Li$_{5}$CuAl$_{2}$ in R-3m by r2SCAN => calculated density 2.07 g/cm^3, cohesive energy per atom 2.52 eV atom⁻¹, density of states at the Fermi level 0.258 per eV per atom
Ta$_{15.9}$Ti$_{8.8}$Al$_{5}$Nb$_{1.6}$O$_{68.8}$ glass by r2SCAN+rVV10 (remark: a learned potential made the glass) => mass density (ρ) 6.028 g/cm^3, Young's modulus E 101.952 GPa, ⟨CN_cation⟩ 5.386, average bond distance 1.932 angstrom, ΔE$_{f}$ -3.101 eV atom⁻¹
non-crystalline cobalt-tantalum-silicon (74 at.% Co, 10 at.% Ta and 16 at.% Si) by r2SCAN (remark: a learned potential made the glass; some cells are partly ordered) => mass density (ρ) 9.47 g/cm^3
Al$_{4}$Si$_{2}$C$_{5}$ in R-3m by r2SCAN => calculated density 3.07 g/cm^3, decomposition energy ΔE$_{d}$ (compound minus competing phases) 72 meV atom⁻¹, cohesive energy per atom 5.80 eV atom⁻¹